With r²SCAN, we obtain for La3Ga4Al7 (No. 12) a formation energy of -0.50 eV/atom. With PBE0, we obtain for europium(II) tungstate (No. 88) a formation energy of -2.67 eV/atom. Calculations on Zr2Ni2Si3 (No. 63) with r²SCAN yield a formation energy of -0.83 eV/atom. Calculations on Ca4MgIn5 (No. 123) with r²SCAN yield a formation energy of -0.49 eV/atom.